DFT results

[r2SCAN] In2Mo3O12 in Pbcn, interstitial Cl: binding energy of a single interstitial Cl atom = -0.93 eV, relaxation volume of one Cl interstitial = 6.8 Å3, change in the cell's net magnetic moment due to a single chlorine interstitial = 1 Bohr magnetons